DFT results

MnHfSe4 in P2/m was studied in r2SCAN+rVV10 (remark: may be too low, without LO-TO splitting), where its highest phonon frequency equals 274 cm-1. Within r2SCAN + SOC, p-type transport in orthorhombic NbY3O7 in C222_1 is found to have a highest power factor over relaxation time (300 K) of 6.8 ×10¹⁰ W/(m K² s), a highest power factor over relaxation time (600 K) of 17 ×10¹⁰ W/(m K² s) and a highest power factor over relaxation time (900 K) of 23 ×10¹⁰ W/(m K² s).